Simulation summary

- Cd5Mg2STe6 (Cm): r2SCAN density 5.043 g/cc, average nearest-neighbor distance 2.725 Å, a-axis lattice constant 15.05 Å, b-axis length 4.558 Å, cell length c 13.58 Å, conventional unit-cell parameter β 95.38 degrees
- a-Si0.65Zr0.19Mg0.16O0.684N0.771: r²SCAN+rVV10 (remark: a learned potential made the glass) density 3.422 g/cc, Young's modulus (Y) 151.537 GPa, average cation coordination number 4.480, mean bond length 1.887 Å, formation energy -2.040 eV/atom
- Li3O (P-3m1): r2SCAN density 1.31 g/cc, energy relative to competing phases 15 meV per atom, cohesive energy E_c 3.36 eV/atom, total DOS at the Fermi energy 0.12 per eV per atom
- amorphous Zr61Al39 oxynitride with 44% N: r²SCAN+rVV10 (remark: a learned potential made the glass) density 4.77 g/cc
- LiSi2N3 (Cmc21): r2SCAN density 3.00 g/cc, energy relative to competing phases -108 meV per atom, cohesive energy E_c 5.54 eV/atom
- BaSr3 (P4/mmm): r2SCAN density 2.88 g/cc
- Ag2PtS4Zn (P1): r²SCAN+rVV10 density 6.09 g/cc, energy relative to competing phases 144 meV per atom, cohesive energy E_c 3.61 eV/atom, total DOS at the Fermi energy 0.15 per eV per atom
- NbTe2 (R3m): r²SCAN+D4 density 6.86 g/cc, energy relative to competing phases -52 meV per atom, total DOS at the Fermi energy 0.36 per eV per atom; vs expt.: NbTe2 (hexagonal): density = 7.6 g/cm³ (298 K)